Formula & Space group & Theory & Bulk modulus [GPa] \\
\hline
Au4Cu & I4/mmm, no. 139 & r2SCAN & 155 \\
Ca4FeAl5Si6O26H2 & Pm, no. 6 & r2SCAN+U & 127 \\
Y6SiP2Te3 & C2/m, no. 12 & r2SCAN+rVV10 & 75 \\
CdPb4SSe4 & I4/m & PET-MAD-S 1.6 (machine-learned potential) & 49 \\